DFT results

formula, symmetry, method, result
lithium nickel oxide (LiNi3O4), "C2/m, No. 12", r²SCAN+U, cell volume (Z = 4) 282.2 Å³
scandium silver oxide (ScAgO2), "P6_3/mmc, No. 194", HSE, volume of the unit cell (Z = 2) 111.4 Å³
nickel platinum oxide (NiPtO3), "P2_1/c, No. 14", r²SCAN+U, unit cell volume 203.0 Å³; number of formula units Z 4
MnCoAl2, P4/mmm, GGA-PBEsol, unit-cell volume (4 atoms) 47.68 Å³
ZnGeO3, "Amm2, No. 38", r²SCAN, conventional cell volume 142.7 Å³; number of atoms in the cell 10; volume per atom 14.27 Å³
intermetallic ScRh2Ga, "Fm-3m, No. 225", r²SCAN, unit cell volume (16 atoms) 236.5 Å³
A15 V3Ge, -, PET-OMat-S (machine-learned potential), unit cell volume (Z = 2) 108.1 Å³; volume per atom 13.51 Å³
scandium zinc oxide (Sc2ZnO4), "R3m, No. 160", AM05, unit cell volume (hexagonal axes) 256.3 Å³; number of atoms in the cell 21; volume per atom 12.21 Å³
MgNiPt2, P4/mmm, r²SCAN, unit cell volume (Z = 1) 56.52 Å³
Ca6La5AuGa18O6S36, P1, HSE, unit cell volume (72 atoms) 1590 Å³
SrSm2O4, Fd-3m, HSE, conventional cell volume 998.5 Å³; number of atoms in the cell 56
intermetallic Pt5Sn2, "P4/mmm, No. 123", r²SCAN, volume of the unit cell 122.9 Å³; number of formula units Z 1